First-principles data

r2SCAN run on cubic AuCu4Tb (F-43m) finished: intensity reflection coefficient at 450 nm = 54 %, intensity reflection coefficient at 550 nm = 52 %, intensity reflection coefficient at 633 nm = 39 %, intensity reflection coefficient at 650 nm = 39 %